DFT results

r2SCAN gives LaSn (space group Cmcm) a r.m.s. amplitude of vibration of lanthanum parallel to the a axis at 298 K of 0.089 Å, an rms displacement u_rms of La along [010] at T = 298 K of 0.091 Å, an rms thermal displacement of La atoms parallel to c at 298 K of 0.096 Å, a r.m.s. amplitude of vibration of tin parallel to the a axis at 298 K of 0.094 Å, an rms displacement u_rms of Sn along [010] at T = 298 K of 0.102 Å and an rms thermal displacement of Sn atoms parallel to c at 298 K of 0.097 Å.

r2SCAN predicts that C16 Zr2Fe has an rms thermal displacement of Zr atoms parallel to c at 298 K of 0.094 Å, an rms displacement of Zr perpendicular to c at 298 K of 0.099 Å, an rms thermal displacement of Fe atoms parallel to c at 298 K of 0.109 Å and an rms displacement of Fe perpendicular to c at 298 K of 0.098 Å.

r²SCAN+U predicts that BaW2O6 (space group C2/m) has a r.m.s. amplitude of vibration of oxygen parallel to the a axis at 298 K of 0.108 Å, an rms displacement u_rms of O along [010] at T = 298 K of 0.101 Å and an rms thermal displacement of O atoms parallel to c at 298 K of 0.111 Å.

r2SCAN gives Ba4Ga2O7 (space group P21/c) a r.m.s. amplitude of vibration of oxygen parallel to the a axis at 298 K of 0.130 Å, an rms displacement u_rms of O along [010] at T = 298 K of 0.119 Å and an rms thermal displacement of O atoms parallel to c at 298 K of 0.130 Å.

r2SCAN predicts that Sr6ScAl(BO3)6 (space group R-3) has an rms thermal displacement of Sr atoms parallel to c at 298 K of 0.080 Å, an rms displacement of Sr perpendicular to c at 298 K of 0.080 Å, an rms thermal displacement of Sc atoms parallel to c at 298 K of 0.064 Å, an rms displacement of Sc perpendicular to c at 298 K of 0.070 Å, an rms thermal displacement of Al atoms parallel to c at 298 K of 0.062 Å and an rms displacement of Al perpendicular to c at 298 K of 0.068 Å.

r²SCAN+U predicts that Ca2TiMoO6 (space group P-1) has a r.m.s. amplitude of vibration of calcium parallel to the a axis at 298 K of 0.081 Å, an rms displacement u_rms of Ca along [010] at T = 298 K of 0.079 Å, an rms thermal displacement of Ca atoms parallel to c at 298 K of 0.086 Å, a r.m.s. amplitude of vibration of titanium parallel to the a axis at 298 K of 0.063 Å, an rms displacement u_rms of Ti along [010] at T = 298 K of 0.061 Å and an rms thermal displacement of Ti atoms parallel to c at 298 K of 0.072 Å.

r2SCAN predicts that Ca2HoTaO6 (space group P2_1/c) has a r.m.s. amplitude of vibration of tantalum parallel to the a axis at 298 K of 0.057 Å, an rms displacement u_rms of Ta along [010] at T = 298 K of 0.055 Å, an rms thermal displacement of Ta atoms parallel to c at 298 K of 0.056 Å, a r.m.s. amplitude of vibration of oxygen parallel to the a axis at 298 K of 0.085 Å, an rms displacement u_rms of O along [010] at T = 298 K of 0.085 Å and an rms thermal displacement of O atoms parallel to c at 298 K of 0.088 Å.

r2SCAN predicts that ZrCuSiAs-type LaZnAsO has an rms thermal displacement of La atoms parallel to c at 298 K of 0.083 Å, an rms displacement of La perpendicular to c at 298 K of 0.074 Å, an rms thermal displacement of Zn atoms parallel to c at 298 K of 0.113 Å, an rms displacement of Zn perpendicular to c at 298 K of 0.102 Å, an rms thermal displacement of As atoms parallel to c at 298 K of 0.091 Å and an rms displacement of As perpendicular to c at 298 K of 0.090 Å.